Q: What does PET-OMat-S (machine-learned potential) give for rock-salt ZrN?
A: The volume of the conventional unit cell (8 atoms) is 97.07 Å³.

Q: What does AM05 give for Au3Ag3Sn2 in P-6m2?
A: The unit cell volume (Z = 1) is 146.0 Å³ and the volume per atom is 18.25 Å³.

Task: estimate the PET-OMat-S (machine-learned potential) result for tetragonal PtPdSc2 in P4/mmm, tetragonal.
Answer: conventional cell volume (Z = 4) 290.6 Å³

Task: estimate the HISS result for B2 RuV in Pm-3m, cubic.
Answer: volume of the unit cell (Z = 1) 25.94 Å³

Q: What does HSE06 give for rhombohedral NbTa5 in R-3m, rhombohedral?
A: The cell volume V (hexagonal axes, 18 atoms) is 333.3 Å³.

Q: What does r2SCAN give for monoclinic InW15B16 in C2, monoclinic?
A: The volume of the unit cell (Z = 2) is 671.4 Å³.

Task: estimate the r2SCAN result for ScFe2B2C in I4/mmm.
Answer: unit-cell volume (Z = 2) 124.7 Å³

Task: estimate the HSE06 result for tetragonal IrAlTeO6 in P4_2nm, tetragonal.
Answer: unit cell volume 185.4 Å³ and number of formula units Z 2

Q: What does PET-MAD-S 1.6 (machine-learned potential) give for monoclinic Cd4Be3SeTe6 in Cm, monoclinic?
A: The unit cell volume (Z = 2) is 792.7 Å³ and the volume per atom is 28.31 Å³.

Task: estimate the PBE result for ZrIr2 in Fd-3m.
Answer: volume of the unit cell (24 atoms) 409.0 Å³ and volume per atom 17.04 Å³

Q: What does r²SCAN+U give for hexagonal MnBaSi3O9 in P-6c2, hexagonal?
A: The volume of the conventional unit cell (28 atoms) is 361.8 Å³ and the volume per atom is 12.92 Å³.

Task: estimate the PBE result for cubic InI in F-43m, cubic.
Answer: conventional cell volume 488.5 Å³, number of atoms in the cell 8 and volume per atom 61.06 Å³

Task: estimate the LDA result for tetragonal Ga3P2As in I-4m2, tetragonal.
Answer: volume of the conventional unit cell 244.9 Å³, number of atoms in the cell 12 and volume per atom 20.41 Å³

Q: What does PBE give for orthorhombic Fe3Nb2TaSi3 in Ima2, orthorhombic?
A: The volume of the unit cell (36 atoms) is 492.5 Å³ and the volume per atom is 13.68 Å³.

Q: What does r2SCAN give for rhombohedral V2CSb in R-3m, rhombohedral?
A: The unit-cell volume (hexagonal axes) is 165.4 Å³, the number of formula units Z is 3 and the volume per atom is 13.78 Å³.

Q: What does rev-vdW-DF2 give for monoclinic Al3B3N5P in Cm, monoclinic?
A: The unit cell volume is 291.1 Å³ and the number of formula units Z is 2.

Task: estimate the r2SCAN result for rhombohedral Ga2Zr5C3 in R-3m, rhombohedral.
Answer: cell volume V (hexagonal axes) 487.5 Å³ and number of atoms in the cell 30

Q: What does r²SCAN+U give for triclinic Cr15Ca16TeO48 in P-1, triclinic?
A: The unit cell volume (Z = 1) is 849.6 Å³.

Q: What does PBE give for trigonal HgZn5S3Te3 in P3m1, trigonal?
A: The unit-cell volume (Z = 1) is 309.9 Å³ and the volume per atom is 25.83 Å³.

Q: What does PBE give for Sr2ZrTiO6 in P4/mbm?
A: The conventional cell volume is 265.9 Å³ and the number of formula units Z is 2.

Task: estimate the r²SCAN+D3(BJ)-ATM result for Zr5Al4 in P63/mcm.
Answer: conventional cell volume 353.4 Å³ and number of formula units Z 2

Task: estimate the r2SCAN result for orthorhombic CoW in Pmma, orthorhombic.
Answer: cell volume V 51.41 Å³ and number of formula units Z 2

Q: What does r2SCAN give for hexagonal InMo4C2As in P-6m2, hexagonal?
A: The unit-cell volume (8 atoms) is 112.6 Å³.

Q: What does MACE-MPA-0 (machine-learned potential) give for orthorhombic GaIn4Sb5 in Imm2, orthorhombic?
A: The cell volume V is 695.1 Å³ and the number of formula units Z is 2.

Q: What does r2SCAN give for hexagonal AgNaSe in P6_3/mmc, hexagonal?
A: The unit cell volume is 132.9 Å³, the number of atoms in the cell is 6 and the volume per atom is 22.15 Å³.

Q: What does PET-OMAD-S (machine-learned potential) give for tetragonal AlAg in I4_1/amd, tetragonal?
A: The cell volume V is 129.0 Å³, the number of atoms in the cell is 8 and the volume per atom is 16.12 Å³.

Task: estimate the PET-OMAD-S (machine-learned potential) result for tetragonal Zn3Rh4Sb in I4/mmm, tetragonal.
Answer: cell volume V (16 atoms) 222.6 Å³

Task: estimate the HSE06+D3 result for tetragonal CuI.
Answer: unit cell volume (Z = 2) 99.24 Å³

Q: What does MACE-MPA-0 (machine-learned potential) give for triclinic AlScGa4In2O12 in P1, triclinic?
A: The unit-cell volume is 237.9 Å³, the number of formula units Z is 1 and the volume per atom is 11.89 Å³.

Q: What does PET-OMat-S (machine-learned potential) give for tetragonal Fe2BiLaO6 in P4/mmm, tetragonal?
A: The unit cell volume (Z = 1) is 122.9 Å³.

Q: What does optB88-vdW give for Ba2SrScO6 in Fm-3m?
A: The conventional cell volume is 686.8 Å³ and the number of atoms in the cell is 40.

Task: estimate the MACE-MPA-0 (machine-learned potential) result for rhombohedral BiInK2I6 in R3, rhombohedral.
Answer: unit cell volume (hexagonal axes, Z = 3) 1485 Å³ and volume per atom 49.50 Å³